Compound & Space group & Functional & Result \\
\hline
In3AlP4 & I-42m & hybrid DFT (HSE06) & p-type Fermi surface complexity factor calculated with the HSE06 hybrid functional 1.4; HSE06 hole effective mass along the lightest direction 0.58 m_0; largest principal hole effective mass (HSE06) 0.67 m_0; smallest HSE06-calculated vertical energy distance from the hole band to the next band near the VB edge 0.03 eV; assured HSE06 complexity factor for holes 1.4; assured hole DOS mass mdh calculated with the HSE06 hybrid functional 0.75 m_0 \\
ordered CdSe0.2S0.8 & R3m & hybrid DFT (HSE06) & p-type Fermi surface complexity factor calculated with the HSE06 hybrid functional 1.7; HSE06 hole effective mass along the lightest direction 0.42 m_0; smallest HSE06-calculated vertical energy distance from the hole band to the next band near the VB edge 0.20 eV; assured HSE06 complexity factor for holes 1.7; assured hole DOS mass mdh calculated with the HSE06 hybrid functional 0.90 m_0 \\
Tl3AsO3 & R3m & hybrid DFT (HSE06) & p-type Fermi surface complexity factor calculated with the HSE06 hybrid functional 12.4; HSE06 hole effective mass along the lightest direction 0.33 m_0; largest principal hole effective mass (HSE06) 5.21 m_0; smallest HSE06-calculated vertical energy distance from the hole band to the next band near the VB edge 0.98 eV; assured HSE06 complexity factor for holes 10.9; assured hole DOS mass mdh calculated with the HSE06 hybrid functional 4.10 m_0 \\
LiAgO & I4/mmm & hybrid DFT (HSE06) & p-type Fermi surface complexity factor calculated with the HSE06 hybrid functional 1.0; HSE06 hole effective mass along the lightest direction 1.61 m_0; largest principal hole effective mass (HSE06) 3.66 m_0; smallest HSE06-calculated vertical energy distance from the hole band to the next band near the VB edge 1.07 eV; assured HSE06 complexity factor for holes 1.0; assured hole DOS mass mdh calculated with the HSE06 hybrid functional 2.00 m_0 \\